DFT results

Crystal & Symmetry & Theory & Result \\
\hline
Rb₂TiCl₄Br₂ & I4/mmm, tetragonal & DFT (r2SCAN) & wavenumber of the lowest-lying optical phonon at the Brillouin zone centre (negative if imaginary) 24.06 cm⁻¹ \\
KAs(001)/BeTe(110) interface & - & r²SCAN+rVV10 with HSE06 band edges & valence band offset ΔEv (positive if lower in BeTe) 1.76 eV; conduction band offset ΔEc (positive if lower in BeTe) 0.72 eV \\
CuSnTe₂ & P2/m, monoclinic & hybrid DFT (HSE06) & calculated fundamental gap including spin–orbit effects 0.00 eV \\
Li₂BaMnV₂O₈ & P3̄, trigonal & r²SCAN+U & O 2p orbital occupancy per atom 5.0; O 2p-band center vs. VBM (occupied states) -3.29 eV \\